amorphous SiO2/largely crystalline HfO2 with an oxide layer of 75% Ce and 25% Sc / r2SCAN meta-GGA (remark: a learned potential made the glass) / V_t shift: -0.376 V / added stack thickness Δt: 2.740 Å / excess energy per cation over the crystalline oxide: 0.434 eV